First-principles data

Q: What does r2SCAN+U+rVV10 give for CuCd3Cl8 (No. 12)?
A: The magnetic moment is 0.00 μB/atom.

Q: What does r2SCAN+D4 give for TaBN (P-3m1)?
A: The magnetic moment is 0.00 μB/atom.